Computed values

When BaHgSn(11-24) surface (#194) (top layer BaHgSn, then BaHgSn) is calculated with r2SCAN, the surface energy is 0.60 J/m².
We ran r2SCAN on the (010) surface of Cd2SiO4 (Fddd) (ending in 2 O over Cd) and found that its surface energy is 0.92 J/m².
When NaSrYWO6(311) surface (#216) is calculated with r2SCAN (remark: perhaps lowered by a distortion), the surface energy is 1.23 J/m².
We ran r2SCAN on the (100) surface of Cu2TeS (Pca21) (remark: perhaps lowered by a distortion) and found that its surface energy is 0.25 J/m².
When CsAu2P(010) surface (#63) (t_film = 14.4 Å) is calculated with r2SCAN, the surface energy is 0.18 J/m².
When CsCl-type OsAl(110) surface (t_film = 8.5 Å) is calculated with optB88-vdW, the surface energy is 2.50 J/m².
When B20 RuGe(110) surface is calculated with r2SCAN, the surface energy is 1.81 J/m².
We ran r2SCAN on TaFe4P2(221) surface (#136) and found that its surface energy is 1.73 J/m².
We ran HSE06 on Ca2Pd3(100) surface (#127) (t_film = 7.0 Å) (remark: doubtful: it includes the strain energy of another functional's geometry) and found that its surface energy is 0.92 J/m².
When Y2NiGeO6(010) surface (#14) is calculated with r2SCAN+U, the surface energy is 1.46 J/m².
We ran r2SCAN+rVV10 on SnGeSeS(012) surface (#26) and found that its surface energy is 0.40 J/m².
When Ti7Ni3(001) surface (#123) (nonmagnetic calculation) is calculated with r2SCAN, the surface energy is 2.13 J/m².
When MgGeBi2(101) surface (#122) is calculated with r2SCAN+rVV10 (remark: perhaps lowered by a distortion), the surface energy is 0.56 J/m².
When Mg2ZnS3(101) surface (#9) is calculated with r2SCAN+rVV10, the surface energy is 0.74 J/m².
We ran r2SCAN on triclinic bismuth orthoniobate(001) surface (top layer O, then Bi) and found that its surface energy is 0.63 J/m².
When VMoTaO6(101) surface (#113) (t_film = 8.3 Å) is calculated with MS1 (remark: doubtful: it includes the strain energy of another functional's geometry), the surface energy is 1.52 J/m².
We ran r2SCAN on Hf2Cr2C3(31-1) surface (#12) (top layer Cr, then Hf2C3) and found that its surface energy is 1.92 J/m².
We ran r2SCAN on the (11-23) surface of Lu2OsAl3 (R-3m) and found that its surface energy is 1.60 J/m².
We ran r2SCAN+rVV10 on Bi2ScS4Br(20-1) surface (#12) and found that its surface energy is 0.37 J/m².
When BaCuTe2(113) surface (#129) is calculated with r2SCAN, the surface energy is 0.33 J/m².
When Ni8ZnSi2(010) surface (#71) (t_film = 9.3 Å) is calculated with HSE06 (remark: doubtful: it includes the strain energy of another functional's geometry), the surface energy is 2.19 J/m².
We ran r2SCAN+rVV10 on BaY2O2(107) surface (#139) and found that its surface energy is 0.81 J/m².
When Rh2CuAl3(101) surface (#123) (t_film = 11.2 Å) is calculated with r2SCAN, the surface energy is 2.37 J/m².
When thortveitite-type YPS(111) surface (top layer O, then YO) is calculated with r2SCAN, the surface energy is 1.36 J/m².
We ran HSE06 on BaAg2In2(100) surface (#129) (t_film = 7.2 Å) (remark: doubtful: it includes the strain energy of another functional's geometry) and found that its surface energy is 0.63 J/m².
We ran r2SCAN on the (001) surface of Pd4Au2Cu5 (C2/m) (11.6 Å film) and found that its surface energy is 1.52 J/m².
We ran MACE-MPA-0 (machine-learned potential) on Y3CuO(100) surface (#63) (t_film = 3.6 Å) and found that its surface energy is 0.77 J/m².
When HP-LaPtSn(10-10) surface (top layer La, then Pt) is calculated with r2SCAN, the surface energy is 1.09 J/m².
When the (01-13) surface of Ge4Te5 (P-3m1) is calculated with r2SCAN+rVV10, the surface energy is 0.37 J/m².
We ran r2SCAN on Sc3AuO(211) surface (#140) and found that its surface energy is 1.61 J/m².
When Zr2Fe3Si(20-23) surface (#194) is calculated with r2SCAN, the surface energy is 2.43 J/m².
We ran r2SCAN on the (010) surface of YMg11Pd (C2/m) (ending in half a plane of Mg over 2 Mg and 2 Mg) and found that its surface energy is 0.85 J/m².